Simulation summary

Al2BaO6Zr (space group R32, No. 155) by DFT-PBEsol → unit cell volume (hexagonal axes, 30 atoms) 322.3 Å³, volume per atom 10.74 Å³
B2 CoSi by WC → unit cell volume (2 atoms) 20.96 Å³
wurtzite ZnS (space group P63mc) by revPBE+D3(BJ) → unit cell volume 76.87 Å³, number of formula units Z 2, volume per atom 19.22 Å³
Ti2GeSi3 (space group C2) by DFT-PBEsol → unit cell volume 170.5 Å³, number of formula units Z 2
Tc2V3 (space group P4/mmm, No. 123) by DFT-r2SCAN → unit cell volume 135.0 Å³, number of formula units Z 2, volume per atom 13.50 Å³
V2Mn (space group P-3m1) by DFT-r2SCAN → unit cell volume (Z = 2) 72.64 Å³, volume per atom 12.11 Å³
Bi3ClO4 (space group C2/c, No. 15) by r²SCAN+D4 → unit cell volume (32 atoms) 599.0 Å³
F3NaPd (space group Pnma, No. 62) by DFT-HSE06 → unit cell volume 268.2 Å³, number of atoms in the cell 20
SrGaGeH (space group P3m1) by PET-OMAD-S (machine-learned potential) → unit cell volume 74.16 Å³, number of atoms in the cell 4, volume per atom 18.54 Å³
Rh2SeSi2 (space group Pbcn, No. 60) by r²SCAN+rVV10 → unit cell volume 325.2 Å³, number of atoms in the cell 20
Na5S2Se2Y (space group P21, No. 4) by DFT-PBEsol → unit cell volume 498.2 Å³, number of formula units Z 2
CsHgHoTe3 (space group Cmcm, No. 63) by r²SCAN+rVV10 → unit cell volume (Z = 4) 871.2 Å³, volume per atom 36.30 Å³
cubic BaO3Sn by DFT-r2SCAN → unit cell volume 70.60 Å³, number of atoms in the cell 5
AgSnF6 (space group P-1) by PET-MAD-S 1.6 (machine-learned potential) → unit cell volume (Z = 1) 116.8 Å³
Cl6NbV (space group P-31m, No. 162) by r²SCAN+U+rVV10 → unit cell volume (8 atoms) 195.8 Å³
SnSiO4 (space group C2) by optB88-vdW → unit cell volume (24 atoms) 397.4 Å³